DFT results

Within LDA, Co₃Mo (No. 221) is found to have a magnetic moment of 0.00 μB/formula unit. lutetium bromide (No. 194) was studied in HSE06+D3, where its net magnetic moment equals 0.00 μB/formula unit. Cu₂NbZrGeSi (No. 107) was studied in r2SCAN, where its net magnetic moment equals 0.00 μB per formula unit. Within r2SCAN, TiCa₄O₅ (No. 166) (remark: the magnetic order is undecided) is found to have a total magnetic moment of 0.00 μB per formula unit. TiSc₂Si₃ (No. 63) was studied in r2SCAN, where its total spin moment equals 0.00 μB per formula unit. Within r2SCAN, HgBeSi₂P₄ (No. 82) is found to have a total magnetic moment of 0.00 μB per formula unit. K3Np3SnSe8 (R-3m) was studied in r2SCAN+rVV10, where its total magnetic moment per formula unit equals 0.00 μB. La2FeS4 (P21/m) was studied in HSE06+D3, where its total spin moment equals 0.00 μB per formula unit. Within r2SCAN, Sn₂Na₄P₂Cl₃ (No. 166) is found to have a net moment of 0.00 μB/formula unit. Within r2SCAN, InZnCo (No. 47) is found to have a net magnetic moment of 0.00 μB/formula unit. Within PBEsol, ZnAgPdDy (No. 216) (remark: 4f moments left out) is found to have a net moment per formula unit of 0.00 μB. In₅AuSe₈ (No. 111) was studied in r2SCAN+rVV10, where its net moment equals 0.00 μB per formula unit. Within HSE06, BeNaH₃ (No. 12) is found to have a net moment of 0.00 μB per formula unit. Ag₃Ni₂Rh (No. 123) was studied in TM (remark: another spin order may be lower), where its net magnetic moment per formula unit equals 1.48 μB. CuGe₂O₅ (No. 1) was studied in r2SCAN, where its net moment equals 0.00 μB/formula unit. Ni₂RuCoSi₂ (No. 31) was studied in PBEsol (remark: another spin order may be lower), where its magnetic moment per formula unit equals 0.71 μB.